Computed values

When tetragonal ScTiP₂ in #123 is calculated with r²SCAN+SOC, the density of states N(E) averaged over approximately EF ± 0.2 eV is 0.474 states/eV per atom and the avg. Fermi velocity vF is 5.050 10⁵ m/s. When the (100) surface plane of tetragonal MgSc₂Ge₂ in #127 (13.9 Å film) is calculated with r²SCAN+D3(BJ)-ATM, the density of states N(E) averaged over approximately EF ± 0.2 eV is 0.351 states/eV per atom. We ran DFT-PBEsol on orthorhombic TaNb₂N₃ in #71 (at 1.5 GPa) and found that its density of states N(E) averaged over approximately EF ± 0.2 eV is 0.440 states/eV per atom. We ran DFT-PBEsol on the (001) surface plane of HT-TiPtGe (15.0 Å film) and found that its density of states N(E) averaged over approximately EF ± 0.2 eV is 0.597 states/eV per atom. When a (101)-oriented film of Ti₂Pd (about 12 Å thick, with Bi for the outermost Ti) is calculated with optPBE-vdW, the density of states N(E) averaged over approximately EF ± 0.2 eV is 0.791 states/eV per atom. When tetragonal ordered Ta₀.₅Nb₀.₅Rh₃ in #123 (-4.5% biaxial strain in the (001) plane) is calculated with DFT-PBEsol, the density of states N(E) averaged over approximately EF ± 0.2 eV is 0.590 states/eV per atom, the E(ε) − E(0) is 101.1 meV per atom and the average of the two in-plane principal stresses (tension taken as positive) is -26.74 GPa. We ran DFT (r2SCAN) on Mn2In in Cmcm (remark: not the ground state; doubtful: it relaxed to a cell whose proportions differ from the given one's by over 8%) and found that its density of states N(E) averaged over approximately EF ± 0.2 eV is 0.589 states/eV per atom, its spin polarization near EF is -50.03 % and its maximum site-projected spin moment is 3.930 μ_B. We ran r²SCAN+rVV10 on Hf4Pt3Ag in Pm and found that its density of states N(E) averaged over approximately EF ± 0.2 eV is 0.483 states/eV per atom. When tetragonal GdSnN in #129 (at 1 GPa) is calculated with DFT (r2SCAN), the density of states N(E) averaged over approximately EF ± 0.2 eV is 0.458 states/eV per atom, the spin polarization near EF is 27.24 % and the maximum site-projected spin moment is 6.872 μ_B. When monoclinic B₄N₂PAs in #8 (on the lattice of B4N2PSb) is calculated with vdW-DF-cx, the density of states N(E) averaged over approximately EF ± 0.2 eV is 0.204 states/eV per atom. We ran DFT (r2SCAN) on tetragonal W₂IrPt in #123 (remark: doubtful) and found that its density of states N(E) averaged over approximately EF ± 0.2 eV is 0.469 states/eV per atom, its avg. Fermi velocity vF is 5.675 10⁵ m/s and its ħω_p,c is 4.765 eV. When TaNiGa in P-62m (-1% biaxial strain in the (0001) plane) is calculated with TM, the density of states N(E) averaged over approximately EF ± 0.2 eV is 0.432 states/eV per atom. We ran HSEsol on rhombohedral Pd₂CuSn₄ in #166 (+1.8% shear strain between [0001] and [1-100]) and found that its density of states N(E) averaged over approximately EF ± 0.2 eV is 0.283 states/eV per atom, its E(ε) − E(0) is 1.037 meV per atom and its σ_shear is 0.884 GPa. When rhombohedral Au₂Ag₃ in #166 (on the lattice of Ni2Ag3) is calculated with DFT (LDA), the density of states N(E) averaged over approximately EF ± 0.2 eV is 0.243 states/eV per atom. We ran DFT (LDA) on tetragonal BaMg₄Pb₂Si in #123 and found that its density of states N(E) averaged over approximately EF ± 0.2 eV is 0.339 states/eV per atom. When trigonal TlGaSTe in #156 (+3% biaxial strain in the (0001) plane) is calculated with vdW-DF-C09, the density of states N(E) averaged over approximately EF ± 0.2 eV is 0.092 states/eV per atom, the E(ε) − E(0) is 8.493 meV per atom and the average of the two in-plane principal stresses (tension taken as positive) is 1.589 GPa. We ran HSE12 on hexagonal HfMoS₂Te₂ in #187 and found that its density of states N(E) averaged over approximately EF ± 0.2 eV is 0.383 states/eV per atom. We ran hybrid DFT (HSE06) on tetragonal LaAg₂Al₂ in #139 (-0.75% biaxial strain in the (110) plane) and found that its density of states N(E) averaged over approximately EF ± 0.2 eV is 0.439 states/eV per atom, its E(ε) − E(0) is 0.931 meV per atom and its average of the two in-plane principal stresses (tension taken as positive) is -0.947 GPa. When rhombohedral TaNiSi₄ in #166 is calculated with MS0, the density of states N(E) averaged over approximately EF ± 0.2 eV is 0.407 states/eV per atom. We ran DFT (r2SCAN) on orthorhombic Ta₃Ru₃Pd₂ in #47 (-0.75% biaxial strain in the (100) plane) and found that its density of states N(E) averaged over approximately EF ± 0.2 eV is 0.695 states/eV per atom, its E(ε) − E(0) is 2.100 meV per atom and its average of the two in-plane principal stresses (tension taken as positive) is -2.890 GPa. We ran hybrid DFT (HSE06) on rhombohedral V₃Mo₃Ni₂ in #155 and found that its density of states N(E) averaged over approximately EF ± 0.2 eV is 0.437 states/eV per atom, its spin polarization near EF is -1.96 % and its maximum site-projected spin moment is 1.069 μ_B. When monoclinic MoP₂ in #12 is calculated with TASK, the density of states N(E) averaged over approximately EF ± 0.2 eV is 0.205 states/eV per atom. We ran DFT (LDA) on tetragonal Hf₃VFe₄ in #123 and found that its density of states N(E) averaged over approximately EF ± 0.2 eV is 0.873 states/eV per atom, its spin polarization near EF is 22.01 %, its maximum site-projected spin moment is 0.350 μ_B, its E_MAE (easy axis > 0) is 0.004 meV per atom, its volumetric magnetocrystalline anisotropy Kmc (positive for easy axis, negative for easy plane) is 0.043 MJ/m³ and its orbital moment of the most magnetic element is 0.004 μ_B. We ran DFT (r2SCAN) on corundum-type V₂O₃ in #167 and found that its density of states N(E) averaged over approximately EF ± 0.2 eV is 0.499 states/eV per atom, its spin polarization near EF is 100 % and its maximum site-projected spin moment is 1.660 μ_B. In the lab, it shows an ordered moment of 1.2 μB (for V).